zirconium triselenide (space group No. 11), Se vacancy (V_Se), 2e position (0.61, 0.25, 0.83), grown under conditions most conducive to this defect by r2SCAN+rVV10 with HSE06 band edges → ΔHf (EF = E_VBM + Eg/2) 0.57 eV